First-principles data

| formula | symmetry | method | result |
|---|---|---|---|
| ScTaRh2Bi2 | Pmn2_1 | r²SCAN shifted to the HSE06 gap | refractive index at 589 nm (along a) 5.41; refractive index at 589 nm (along b) 5.44; refractive index at 589 nm (along c) 5.35 |
| Li3Tl3VCl8 | R-3m | r²SCAN+U+rVV10 shifted to the HSE06 gap | refractive index at 589 nm (across c) 1.98; refractive index at 589 nm (along c) 2.06 |
| CrP3O9 | C2/c | r²SCAN+U shifted to the HSE06 gap | refractive index at 589 nm (along b) 1.63; refractive index at 589 nm (at 53° from a) 1.65; refractive index at 589 nm (at 17° from c) 1.67 |
| Zn3TeO6 | R3 | r²SCAN shifted to the HSE06 gap | refractive index at 589 nm (across c) 2.02; refractive index at 589 nm (along c) 2.00 |
| Cs2SrCaSb2 | P-4m2 | r²SCAN+rVV10 shifted to the HSE06 gap | refractive index at 589 nm (across c) 2.87; refractive index at 589 nm (along c) 2.94 |
| KNa4GaO4 | Pbca | r²SCAN shifted to the HSE06 gap | refractive index at 589 nm (along a) 1.67; refractive index at 589 nm (along b) 1.66; refractive index at 589 nm (along c) 1.68 |
| C4H6FN3Zn | I-42d | r²SCAN+rVV10 shifted to the HSE06 gap | refractive index at 589 nm (across c) 1.65; refractive index at 589 nm (along c) 1.67 |
| Na2Ca3PaTe6 | C2/m | r²SCAN+rVV10 shifted to the HSE06 gap | refractive index at 589 nm (along b) 2.46; refractive index at 589 nm (at 6° from a) 2.47; refractive index at 589 nm (nearly perpendicular to the ab plane) 2.51 |